| Compound | Symmetry | Case | Functional | Result |
|---|---|---|---|---|
| CaAg4In | F-43m | - | DFT-r2SCAN | optical reflectivity R at 450 nm 68 %; optical reflectivity R at 550 nm 75 %; optical reflectivity R at 633 nm 73 %; optical reflectivity R at 650 nm 73 % |
| LaNi2Rh3 | P6/mmm | (21-30) surface, NSP calculation | DFT-r2SCAN | surface formation energy 2.00 J m-2 |